Compound	Space group	System	Functional	Result
calcium rhodium silicide (Ca$_2$RhSi$_3$)	P6/mmm	(0001) surface plane	DFT-r2SCAN	surface energy 1.24 J/m2
rubidium hafnium fluoride (Rb$_2$HfF$_6$)	P$\bar{3}$m1	-	DFT-HSE06	theoretical least direct gap 9.66 eV
chromium vanadium oxide (Cr$_2$VO$_6$)	P4$_2$/mnm	-	r²SCAN+U	density 4.81 g/cm³; states at Fermi level 0.16 per eV per atom
ZrNbAs	I4/mmm	-	PBEsol with the coupling to phonons	Sommerfeld coefficient γ 5.43 mJ/(mol K²)